Computed values

| compound | symmetry | case | theory | remark | result |
|---|---|---|---|---|---|
| HfTi2Mo3C6 | P6_322, no. 182 | dilute Cu solute | r²SCAN | - | solution energy of Cu 3.40 eV; heat of solution of copper at its solubility limit 3.40 eV; relaxation volume of the Cu solute -4.4 Å³; enthalpy of solution at saturation relative to that from the pure element 0.00 eV |
| Ti2Nb3C | P-1, no. 2 | - | r²SCAN | - | magnetization M 0.00 μB/atom |
| Zr3Ti2Zn3 | Immm, no. 71 | - | r²SCAN | - | unscreened free-carrier plasma energy ħω_p 2.60 eV; minimum unscreened ħω_p over polarizations 1.44 eV; lowest volume plasmon energy Ep 15.36 eV; solar absorptivity of the opaque material 44 %; visible light transmittance of a 10 nm film 21 %; hyperbolic bandwidth 0.00 eV |
| SrCu2F8 | I-4, no. 82 | - | r²SCAN | - | valence-band separation Ev1 − Ev2 0.00 eV |
| K4UTa3O12 | Im-3m | - | r²SCAN+U | - | distance to the convex hull 29 meV/atom; mass density 6.94 g/cm³ |
| V2Cr2C3 | C2/m, no. 12 | - | r²SCAN with spin–orbit coupling | - | m_orb(Cr) for M ∥ b -0.005 μ_B |
| SnSe | P21/m | at 300 K | r²SCAN+rVV10 | - | phonon frequency at 50% of cumulative κ_lat (grain size 100 nm) 48 1/cm; phonon frequency at 90% of cumulative κ_lat (grain size 100 nm) 131 1/cm |
| Bi4Se3(0001) [R-3m]/MoS2(0001) [R3m] | - | - | r²SCAN+rVV10 | this method failed a lab check: work of separation | interfacial work of separation 0.30 J/m² |
| MgPd5Au2 | I4/mmm, no. 139 | - | HSE06 | - | calculated band gap 0.00 eV |
| ZrPdPt | Cmcm, no. 63 | - | r²SCAN | - | elastic stiffness constant C44 23.1 GPa; elastic stiffness constant C55 73.7 GPa; elastic stiffness constant C66 65.3 GPa |
| LaAgO3 | Pbcm, no. 57 | - | r²SCAN | - | root-mean-square displacement of silver atoms along a at 298 K 0.083 Å; rms vibrational amplitude of Ag in the b direction at 298 K 0.069 Å; √⟨u_c²⟩ of Ag at 298 K 0.061 Å; root-mean-square displacement of lanthanum atoms along a at 298 K 0.070 Å; rms vibrational amplitude of La in the b direction at 298 K 0.076 Å; √⟨u_c²⟩ of La at 298 K 0.068 Å |
| Ca10(AsO4)6Se | P-3, no. 147 | - | r²SCAN | - | electron effective mass m* 0.47 mₑ |
| F-43m CdS(110) on Pnma SrHfO3(001) | - | - | r²SCAN+rVV10 | - | interfacial work of separation 1.22 J/m²; minimum atom–atom distance between film and substrate 2.32 Å; interface dipole 0.778 eV |
| SrB2O4 (strontium metaborate) | Pbcn, no. 60 | substitutional Si impurity at the B site | r²SCAN with HSE06 band edges | - | charge-state transition level (+1/-1) referenced to the VBM 4.48 eV; charge-state transition level (+1/-1) under the CBM 2.35 eV |
| Na6Cl5F | C2/m, no. 12 | - | HSE06 | - | calculated lowest direct bandgap 6.34 eV; calculated Eg^SOC 6.31 eV |
| ThSe(100) [Fm-3m]/Cu(100) [Fm-3m], fit 4 | - | - | r²SCAN+rVV10 | - | interfacial work of separation 1.66 J/m²; minimum atom–atom distance between film and substrate 2.49 Å; ΔΦ (ThSe relative to Cu) -1.68 eV |